compound; space group; theory; result
Zr3Sn2C2; R-3m; r²SCAN; unit cell volume (hexagonal axes, Z = 3) 372.1 Å³
cubic PbF2; -; MS2; unit cell volume (Z = 4) 206.0 Å³
rhombohedral Sc5InAlN7; R3m, No. 160; GGA-PBEsol; "unit cell volume (hexagonal axes) 459.8 Å³; number of atoms in the cell 42"
hexagonal Ba2AgHg3Ga6; P-6m2, No. 187; PET-MAD-S 1.6 (machine-learned potential); unit cell volume (Z = 1) 285.0 Å³
tetragonal Zr5W3; P4/mmm, No. 123; GGA-PBEsol; unit cell volume (8 atoms) 154.3 Å³
brannerite-type MnV2O6; -; r2SCAN+U; "unit cell volume (18 atoms) 203.2 Å³; volume per atom 11.29 Å³"
hexagonal Gd2OSeF2; P63/m, No. 176; r²SCAN; "unit cell volume (36 atoms) 599.4 Å³; volume per atom 16.65 Å³"
tetragonal Ag2GaO4; I41/a, No. 88; MACE-MPA-0 (machine-learned potential); unit cell volume (Z = 4) 334.5 Å³